CoO2 (C2/m); r2SCAN+U+rVV10; ΔE_hull 200 meV/atom; mass density 5.07 g/cm³
Ba3Fe4Pd2As6 (I4/mmm), (1 0 5) face; r2SCAN meta-GGA; work function φ 3.42 eV
Ni5Pt3 (Cmmm); r2SCAN meta-GGA; log-log slope of magnetic moment versus volume 1.00; bulk modulus under hydrostatic loading 226 GPa
RhZr32Te31 (Cm); r2SCAN meta-GGA (remark: the magnetic order is undecided); total magnetic moment per atom 0.01 μ_B/atom
CsScS2 (R-3m); r2SCAN+rVV10; K0 53 GPa
BaCaFeF7 (P2/c), T = 300 K; r2SCAN+U; phonon thermal conductivity along the a axis 1.1 W m-1 K-1; κph ∥ b 0.95 W m-1 K-1; κ_lat (c axis) 0.85 W m-1 K-1
Zn2GaPN4 (I-4); r2SCAN meta-GGA; bandgap pressure coefficient αP 36.4 meV/GPa; calculated hydrostatic deformation potential of the gap (dE_g/dlnV) -7.29 eV; calculated change in the smallest direct energy gap per unit volumetric strain -6.91 eV; bulk modulus under hydrostatic loading 200 GPa
Pb4HgSeTe4 (I4/mmm); DFT (PBEsol); elastic modulus C44 10.99 GPa; Poisson's ratio νH in the Hill approximation 0.281; polycrystalline longitudinal sound velocity 2.901 km s⁻¹; polycrystalline transverse sound velocity 1.602 km s⁻¹; elastic Debye temperature θD 168.0 K
Rb2TiI4F2 (C2/m); r2SCAN+rVV10; EFG Vzz (Rb) -1.82 ×10²¹ V/m²; EFG asymmetry parameter η at the Rb site 0.42; abs(CQ) for Rb 5.88 MHz; max. NQR freq. (Rb) 3.02 MHz; EFG Vzz (Ti) -13.0 ×10²¹ V/m²; EFG asymmetry parameter η at the Ti site 0.01
Ca2BiGaO6 (P21/c), self-trapped hole; r2SCAN meta-GGA; E_trap 0.43 eV; height of the level above the top of the valence band 1.29 eV; lattice distortion energy 0.86 eV
CdCl2 (P42/mnm); r2SCAN+rVV10; mass density 4.07 g/cm³; ΔE vs. competing phases 24 meV/atom; crystal binding energy relative to isolated atoms 2.72 eV per atom; vs lab value: CdCl2 (R-3m): density 4.05 g/cm³ (298 K), cohesive energy 2.53 eV per atom
RuRh5 (P4/mmm); r2SCAN meta-GGA; interband part of Im ε(ω) at a photon energy of 0.5 eV 182; interband part of Im ε(ω) at a photon energy of 0.75 eV 95; interband part of Im ε(ω) at a photon energy of 1 eV 66; interband part of Im ε(ω) at a photon energy of 1.25 eV 57; interband part of Im ε(ω) at a photon energy of 1.5 eV 51; interband part of Im ε(ω) at a photon energy of 2 eV 33
Ti3V3Pd2 (R32); r2SCAN meta-GGA; plasma energy 1.62 eV; rms band velocity at the Fermi level 1.28 ×10⁵ m/s; product of resistivity and mean free path 26.1 ×10⁻¹⁶ Ω m²; minimum plasma frequency 1.46 eV; max. plasma freq. 1.89 eV; ρλ product along the best axis 20.9 ×10⁻¹⁶ Ω m²
enargite (Cu3AsS4), As vacancy (VAs); r2SCAN with HSE06 band edges (remark: further charges may be stable); transition level (1−/1+) above Ev 0.80 eV; transition level (1−/1+) below Ec 0.14 eV
TiMoTaO6 (P-31c), under uniaxial strain of +3% in the [11-20] direction, other dimensions fixed; SevenNet-0 (machine-learned potential); strain energy per atom 9.059 meV/atom; σ (uniaxial, tension positive) 8.028 GPa
chalcopyrite AgAlSe2, biaxially strained by +0.5% in the (001) plane; SevenNet-l3i5 (machine-learned potential); strain energy per atom 0.185 meV/atom; mean in-plane normal stress in the tension-positive convention 0.234 GPa